compound & space group & case & theory & remark & result \\
\hline
NaBa3TaO6 & No. 167 & Vac_O & r²SCAN with HSE06 band edges & further charges may be stable & transition level above valence band (+2/+1) 3.06 eV; transition level below conduction band (+2/+1) 1.86 eV; transition level above valence band (+1/0) 4.14 eV; transition level below conduction band (+1/0) 0.78 eV \\
BiCuPtS3 & P212121 & S vacancy, site 4a at 0.24 0.13 0.91 & DD-RSH-CAM & - & transition level above valence band (+2/0) 0.23 eV; transition level below conduction band (+2/0) 1.11 eV \\
BeCdSn2As4 & No. 82 & Sb_Sn, Wyckoff 2d, x = 0, y = 0.5, z = 0.75 & HSE06 hybrid DFT & - & transition level above valence band (+1/0) 0.83 eV; transition level below conduction band (+1/0) 0.00 eV \\
K2Na4Be2O5 & No. 136 & Mg_Na, site multiplicity 4, Wyckoff letter e, coordinates 0 0 0.23 & DD-RSH-CAM & further charges may be stable & transition level above valence band (+1/0) 6.48 eV; transition level below conduction band (+1/0) 0.14 eV \\
MgCN2 & P63/mmc & Al on Mg's site & r²SCAN with HSE06 band edges & further charges may be stable & transition level above valence band (+1/0) 3.45 eV; transition level below conduction band (+1/0) 1.52 eV \\
Ba3Hf2O7 & No. 139 & Vac_O, Wyckoff site 2b, x = 0, y = 0, z = 0.5 & HSE06 hybrid DFT & further charges may be stable & transition level above valence band (+2/+1) 3.33 eV; transition level below conduction band (+2/+1) 1.86 eV; transition level above valence band (+1/0) 4.32 eV; transition level below conduction band (+1/0) 0.86 eV \\
NZP-type RbZr2(PO4)3 & - & H_i & DD-RSH-CAM & - & transition level above valence band (+1/-1) 6.28 eV; transition level below conduction band (+1/-1) 2.67 eV \\
Cs2RbInP2 & No. 72 & Ba_Rb & HSE06 hybrid DFT & - & transition level above valence band (+1/0) 1.53 eV; transition level below conduction band (+1/0) 0.03 eV \\
beta-Ga2O3 & C2/m & In on Ga's site next to S on O's site & HSE06 hybrid DFT & In_Ga–S_O(+4) may not be converged & transition level above valence band (+4/+2) 1.11 eV; transition level below conduction band (+4/+2) 3.07 eV \\
low quartz (SiO2) & - & As_Si–Vac_Si pair & HSE06 hybrid DFT & As_Si–v_Si(-1) has rearranged away from the named sites; the host may rearrange around As_Si–v_Si(-1) & transition level above valence band (0/-1) 3.27 eV; transition level below conduction band (0/-1) 4.51 eV \\
diamond cubic Si & - & Al_Si–Te_Si pair & HSE06 hybrid DFT & - & transition level above valence band (+1/0) 1.06 eV; transition level below conduction band (+1/0) 0.08 eV \\
Cs2ZnAt4 & No. 11 & Vac_At, Wyckoff 4f, x = 0.45, y = 0.51, z = 0.71 & r²SCAN+rVV10 with HSE06 band edges & - & transition level above valence band (+1/0) 2.16 eV; transition level below conduction band (+1/0) 0.90 eV; transition level above valence band (0/-1) 2.17 eV; transition level below conduction band (0/-1) 0.89 eV \\
ordered Sr0.8Ca0.2O & No. 87 & Ca_i & r²SCAN with HSE06 band edges & further charges may be stable & transition level above valence band (+2/+1) 4.81 eV; transition level below conduction band (+2/+1) 0.08 eV; transition level above valence band (+1/0) 4.87 eV; transition level below conduction band (+1/0) 0.02 eV \\
BaHfN2 & No. 129 & Hf_i & HSE06 hybrid DFT & further charges may be stable & transition level above valence band (+4/+3) 2.19 eV; transition level below conduction band (+4/+3) 0.10 eV; transition level above valence band (+3/+2) 2.23 eV; transition level below conduction band (+3/+2) 0.06 eV; transition level above valence band (+2/+1) 2.26 eV; transition level below conduction band (+2/+1) 0.02 eV \\
CaZnO2 & No. 33 & La_Ca & DD-RSH-CAM & - & transition level above valence band (+1/0) 5.42 eV; transition level below conduction band (+1/0) 0.07 eV \\
Sr2Bi2O2S3 & No. 12 & N_O & HSE06 hybrid DFT & - & transition level above valence band (+3/0) 0.42 eV; transition level below conduction band (+3/0) 1.66 eV; transition level above valence band (0/-1) 0.47 eV; transition level below conduction band (0/-1) 1.61 eV \\